rhombohedral CaLaSeS in R3m
functional: r²SCAN+rVV10
lanthanum 5d occupation number per atom: 2.1
lanthanum 4f occupation number per atom: 0.2
mean energy of the filled lanthanum 4f states measured from the Fermi level: -2.98 eV
selenium 4p occupation number per atom: 4.9
mean energy of the filled selenium 4p states measured from the Fermi level: -4.17 eV
sulfur 3p occupation number per atom: 4.9

triclinic CoMn₂NbO₆ in P1
functional: TM
maximum atom-resolved spin moment: 4.032 μ_B